Computed values

1. PtCuAl4 (space group P4/mmm): DFT (PBEsol) conventional cell volume (6 atoms) 98.61 Å³, volume per atom 16.43 Å³